First-principles data

compound, space group, functional, result
Mn3Rh12Ir intermetallic, "P4/mmm, #123", r2SCAN, "sizes of spin moments (with spin-orbit coupling, Mn) 3.73 μB"
potassium protactinium bromide KPaBr5, "C2/c, #15", r2SCAN+rVV10, "sizes of spin moments (with spin-orbit coupling, Pa) 0.89 μB"
MnPt8Ga2 intermetallic, "C2/m, #12", r2SCAN, "sizes of spin moments (with spin-orbit coupling, Mn) 4.03 μB"
sodium uranium titanium sulfide Na3U2TiS6, "C2/m, #12", r2SCAN, "sizes of spin moments (with spin-orbit coupling, U) 2.17 μB; sizes of spin moments (with spin-orbit coupling, Ti) 1.27 μB; net spin moment (with spin-orbit coupling) 6.77 μB per formula unit"
HfNb3Co8 intermetallic, "P3m1, #156", r2SCAN, "sizes of spin moments (with spin-orbit coupling, Hf) 0.27 μB; net spin moment (with spin-orbit coupling) 11.93 μB per formula unit"
iron tin fluoride FeSnF4, "P-1, #2", r2SCAN+U, "sizes of spin moments (with spin-orbit coupling, Fe) 3.43 μB"
rubidium plutonium tin iodide RbPuSnI6, "P312, #149", r2SCAN+rVV10, "sizes of spin moments (with spin-orbit coupling, Pu) 4.76 μB; net spin moment (with spin-orbit coupling) 4.87 μB per formula unit"
TiPt5As, P4/mmm, r2SCAN, "sizes of spin moments (with spin-orbit coupling, Ti) 0.03 μB"
Na3Pu3SbSe8, "R-3m, #166", r2SCAN+rVV10, "sizes of spin moments (with spin-orbit coupling, Pu) 4.43 μB; net spin moment (with spin-orbit coupling) 13.56 μB per formula unit"
NiPt2Cu intermetallic, "R-3m, #166", r2SCAN, "sizes of spin moments (with spin-orbit coupling, Ni) 1.02 μB; sizes of spin moments (with spin-orbit coupling, Pt) 0.15 μB; net spin moment (with spin-orbit coupling) 1.25 μB per formula unit"
Mg4CoSn intermetallic, "Immm, #71", r2SCAN, "sizes of spin moments (with spin-orbit coupling, Co) 1.39 μB; net spin moment (with spin-orbit coupling) 1.05 μB per formula unit"
CSbV3, "Cmcm, #63", r2SCAN, "sizes of spin moments (with spin-orbit coupling, V) 0.73 μB"
TaCo3 intermetallic, "R-3m, #166", r2SCAN, "sizes of spin moments (with spin-orbit coupling, Ta) 0.27 μB; net spin moment (with spin-orbit coupling) 1.90 μB per formula unit"
TiPdAu2, Pmmn, r2SCAN, "sizes of spin moments (with spin-orbit coupling, Ti) 0.34 μB"
rubidium uranium molybdenum oxide Rb2U3MoO12, "C2/m, #12", r2SCAN+U, "sizes of spin moments (with spin-orbit coupling, Mo) 1.03 μB; net spin moment (with spin-orbit coupling) 1.98 μB per formula unit"
Fr3TiF6, Immm, r2SCAN+U, "sizes of spin moments (with spin-orbit coupling, Ti) 0.72 μB; net spin moment (with spin-orbit coupling) 1.00 μB per formula unit"